First-principles data

1. rhombohedral Rb<sub>2</sub>CeTe<sub>3</sub>O<sub>12</sub> in R-3m: r2SCAN E<sub>hull</sub> 0.0 meV atom⁻¹, cohesive energy 4.29 eV atom⁻¹, crystallographic density D<sub>x</sub> 5.04 g cm⁻³, formation energy with SOC -1.706 eV atom⁻¹
2. monoclinic Sr<sub>3</sub>Pt<sub>2</sub>O<sub>6</sub> in C2/c: r2SCAN E<sub>hull</sub> 0.0 meV atom⁻¹, cohesive energy 5.12 eV atom⁻¹, crystallographic density D<sub>x</sub> 7.83 g cm⁻³, formation energy with SOC -2.055 eV atom⁻¹
3. Ti$_2$IBrCl$_2$ in Pmn2$_1$, No. 31: r2SCAN+U+rVV10 E<sub>hull</sub> 22 meV atom⁻¹, crystallographic density D<sub>x</sub> 3.69 g cm⁻³, formation energy with SOC -1.534 eV atom⁻¹
4. orthorhombic Cs<sub>2</sub>MnV<sub>2</sub>O<sub>6</sub>Br<sub>2</sub> in Cmm2: r2SCAN+U E<sub>hull</sub> 11 meV atom⁻¹, crystallographic density D<sub>x</sub> 3.89 g cm⁻³
5. monoclinic CaVP<sub>4</sub>O<sub>12</sub> in C2/c: r2SCAN+U E<sub>hull</sub> 10 meV atom⁻¹, crystallographic density D<sub>x</sub> 2.85 g cm⁻³
6. monoclinic C<sub>7</sub>H<sub>8</sub>ClNO<sub>2</sub> in P2<sub>1</sub>/c: r2SCAN+rVV10 E<sub>hull</sub> 168 meV atom⁻¹, cohesive energy 4.84 eV atom⁻¹, crystallographic density D<sub>x</sub> 1.56 g cm⁻³
7. monoclinic Li<sub>4</sub>BiMnO<sub>6</sub> in C2: r2SCAN+U E<sub>hull</sub> 88 meV atom⁻¹, crystallographic density D<sub>x</sub> 5.47 g cm⁻³, formation energy with SOC -1.836 eV atom⁻¹
8. hexagonal Na<sub>6</sub>ZnO<sub>4</sub> in P6<sub>3</sub>mc: r2SCAN E<sub>hull</sub> 0.0 meV atom⁻¹, cohesive energy 3.22 eV atom⁻¹, crystallographic density D<sub>x</sub> 3.11 g cm⁻³